Ca3GaN3 (P63/m, No. 176)
functional: r2SCAN + SOC
remark: The undoped crystal's own electrons and holes change the coefficient by 10 μV/K or more up to 10¹⁸ per cm³ at 900 K, and the second set's often at heavier doping and lower temperature too. Those values hang on the gap, and on giving electrons and holes the same relaxation time. r2SCAN usually makes a gap too narrow. HSE06 gives these bands a gap of 1.86 eV
Sa (undoped, 900 K): -662 μV K⁻¹
intrinsic Seebeck coefficient along the c axis at 900 K: -272 μV K⁻¹

MgAgAs-type TmAuSn
functional: r2SCAN + SOC
remark: The undoped crystal's own electrons and holes change the coefficient by 10 μV/K or more up to 10²⁰ per cm³ at 300 K, up to 10²⁰ at 600 K and up to 10²⁰ at 900 K, and the second set's often at heavier doping and lower temperature too. Those values, of which some even have their sign reversed, hang on the overlap, and on giving electrons and holes the same relaxation time. r2SCAN can close a real gap. In the DFT code and without spin-orbit coupling, HSE06 gives these bands a gap of 0.19 eV
Seebeck coefficient α at 300 K without doping: -36 μV K⁻¹
Seebeck coefficient α at 600 K without doping: -38 μV K⁻¹
Seebeck coefficient α at 900 K without doping: -40 μV K⁻¹

Cs2PSe5 (P-1, No. 2)
functional: r2SCAN + SOC
Seebeck coefficient α at 900 K without doping: -562 μV K⁻¹

Zn3In2Te6 (R3, No. 146)
functional: HSE06 + SOC
Seebeck coefficient α at 900 K without doping: -348 μV K⁻¹

ordered AuSe0.5S0.5 (Cm, No. 8)
functional: r2SCAN + SOC
remark: The undoped crystal's own electrons and holes change the coefficient by 10 μV/K or more up to 10¹⁸ per cm³ at 300 K, up to 10¹⁹ at 600 K and up to 10²⁰ at 900 K, and the second set's often at heavier doping and lower temperature too. Those values, of which some even have their sign reversed, hang on the gap, and on giving electrons and holes the same relaxation time. r2SCAN usually makes a gap too narrow. HSE06 gives these bands a gap of 0.55 eV
Seebeck coefficient α without doping (third most conductive axis, T = 300 K): 295 μV K⁻¹
Seebeck coefficient α without doping (third most conductive axis, T = 600 K): 157 μV K⁻¹
Seebeck coefficient α without doping (third most conductive axis, T = 900 K): 106 μV K⁻¹

BaCuBi (P63/mmc, No. 194)
functional: r2SCAN + SOC
remark: The undoped crystal's own electrons and holes change the coefficient by 10 μV/K or more up to 10²⁰ per cm³ at 300 K, up to 10²⁰ at 600 K and up to 10²⁰ at 900 K, and the second set's often at heavier doping and lower temperature too. Those values, of which some even have their sign reversed, hang on the overlap, and on giving electrons and holes the same relaxation time. r2SCAN can close a real gap
Seebeck coefficient α at 300 K without doping: -21 μV K⁻¹
Seebeck coefficient α at 600 K without doping: -22 μV K⁻¹
Seebeck coefficient α at 900 K without doping: -18 μV K⁻¹

Ag2GeS3 (Cmc21, No. 36)
functional: HSE06 + SOC
Seebeck coefficient α at 900 K without doping: -658 μV K⁻¹

rock-salt ZnO
functional: r2SCAN + SOC
Seebeck coefficient α at 900 K without doping: -444 μV K⁻¹

CaAlSiH (P3m1, No. 156)
functional: r2SCAN + SOC
remark: The undoped crystal's own electrons and holes change the coefficient by 10 μV/K or more up to 10¹⁸ per cm³ at 600 K and up to 10¹⁹ at 900 K, and the second set's often at heavier doping and lower temperature too. Those values, of which some even have their sign reversed, hang on the gap, and on giving electrons and holes the same relaxation time. r2SCAN usually makes a gap too narrow. HSE06 gives these bands a gap of 0.89 eV
Sa (undoped, 600 K): -267 μV K⁻¹
Sa (undoped, 900 K): -211 μV K⁻¹
intrinsic Seebeck coefficient along the c axis at 600 K: 225 μV K⁻¹
intrinsic Seebeck coefficient along the c axis at 900 K: 113 μV K⁻¹

Sr3Al2MoO9 (P-3m1, No. 164)
functional: r2SCAN + SOC
Seebeck coefficient α at 900 K without doping: 36 μV K⁻¹

Sc2Se3 (C2/m, No. 12)
functional: r2SCAN + SOC
remark: The undoped crystal's own electrons and holes change the coefficient by 10 μV/K or more up to 10¹⁸ per cm³ at 900 K, and the second set's often at heavier doping and lower temperature too. Those values hang on the gap, and on giving electrons and holes the same relaxation time. r2SCAN usually makes a gap too narrow. HSE06 gives these bands a gap of 1.24 eV
Seebeck coefficient α at 600 K without doping: -51 μV K⁻¹
Seebeck coefficient α at 900 K without doping: -48 μV K⁻¹

ZrTe5 (Cmcm, No. 63)
functional: r2SCAN + SOC
remark: The undoped crystal's own electrons and holes change the coefficient by 10 μV/K or more up to 10¹⁹ per cm³ at 300 K, up to 10²⁰ at 600 K and up to 10²⁰ at 900 K, and the second set's often at heavier doping and lower temperature too. Those values, of which some even have their sign reversed, hang on the gap, and on giving electrons and holes the same relaxation time. r2SCAN usually makes a gap too narrow. HSE06 gives these bands a gap of 0.07 eV
Seebeck coefficient α at 300 K without doping: -64 μV K⁻¹
Seebeck coefficient α at 600 K without doping: -53 μV K⁻¹

Ga2SnSe4 (Cccm)
functional: r2SCAN + SOC
Sa (undoped, 900 K): -612 μV K⁻¹
Seebeck coefficient along b at zero doping and T = 900 K: 235 μV K⁻¹
intrinsic Seebeck coefficient along the c axis at 900 K: 109 μV K⁻¹

Pt3Ge (I4/mcm, No. 140)
functional: r2SCAN + SOC
remark: The undoped crystal's own electrons and holes change the coefficient by 10 μV/K or more up to 10²¹ per cm³ at 300 K, up to 10²¹ at 600 K and up to 10²¹ at 900 K, and the second set's often at heavier doping and lower temperature too. Those values hang on the overlap, and on giving electrons and holes the same relaxation time. HSE06 gives these bands no gap
Seebeck coefficient α at 300 K without doping: 39 μV K⁻¹
Seebeck coefficient α at 600 K without doping: 31 μV K⁻¹
Seebeck coefficient α at 900 K without doping: 18 μV K⁻¹

Ag3BO3 (R-3c)
functional: r2SCAN + SOC
remark: The undoped crystal's own electrons and holes change the coefficient by 10 μV/K or more up to 10¹⁸ per cm³ at 900 K, and the second set's often at heavier doping and lower temperature too. Those values hang on the gap, and on giving electrons and holes the same relaxation time. r2SCAN usually makes a gap too narrow. HSE06 gives these bands a gap of 2.20 eV
Sa (undoped, 900 K): -575 μV K⁻¹
intrinsic Seebeck coefficient along the c axis at 900 K: -499 μV K⁻¹

Tl3SbS4 (P-1, No. 2)
functional: r2SCAN + SOC
Seebeck coefficient α at 900 K without doping: -356 μV K⁻¹